Calculated properties

According to r2SCAN+rVV10, beta-AlCuCl4 has a dE_g/dP of 90.1 meV/GPa, a computed dE_g/d ln V of -1.44 eV, a computed volume deformation potential of the minimum direct band gap of -1.44 eV and a bulk modulus (K) of 16.0 GPa.
At the r2SCAN+rVV10 level, intermetallic InSn2Bi [I4/mmm] shows a volume-normalized absorption cross section of a small nanosphere in water (400–700 nm) of 5.3 μm²/μm³ and a volume-normalized absorption cross section of a small nanosphere in water (700–1350 nm) of 1.0 μm²/μm³.
At the PBEsol+DMFT at 600 K level, yttrium ruthenium oxide (Y3RuO7) [C222_1] shows a minimum of the magnetic-ion character at the VBM and at the CBM (DMFT, 0 if gapless or if the gap is set by a wide band) of 70 %.
At the r2SCAN level, ScGeSbO6 [P4_2nm] (absolute temperature 600 K) shows a cubic anharmonic force as a percentage of the harmonic force at classical thermal displacements of 18, a four-phonon share of heat-carrying phonon scattering in per cent of 6 and a Wigner coherence term as a percentage of total κL of 8.
According to r2SCAN, MnPtNiSn [F-43m] (at 4 GPa) has a net magnetization of 1.1 μB per atom.
According to r2SCAN with hybrid band edges, amorphous Sc0.9Al0.1O1.5 on Si (remark: a learned potential made the glass; this method failed its lab check) has a conduction-edge offset (Sc0.9Al0.1O1.5 relative to Si) of 1.549 eV and a valence-edge offset (barrier for holes) of 3.294 eV.
According to r2SCAN, intermetallic La3Ag3Zn8 [Immm] has an ε2^inter(3 eV) of 8.3 and an ε2^inter(5 eV) of 6.4.
At the PBEsol level, Mo3Al2Cu3 [P-4m2] shows a lowest Γ-point phonon frequency excluding acoustic modes (imaginary reported as negative) of 107.3 1/cm.